First-principles data

SOGGA run on Co3Al4 (space group I4/mmm, no. 139) finished: unit cell volume (14 atoms) = 171.8 Å³
LDA run on Zn2SSe (space group R3m, no. 160) finished: volume of the conventional unit cell (hexagonal axes) = 242.7 Å³, number of formula units Z = 3